According to r²SCAN+rVV10, C2PCl9 in R-3m has a V/N of 22.1 Å³ per atom.
At the HSE06 hybrid DFT level, a complex of substitutional In and substitutional Au (InSi–AuSi) in Si (remark: shallow levels aren't counted) shows a max. stable charge state of 1 e and a lowest stable charge state of -2 e.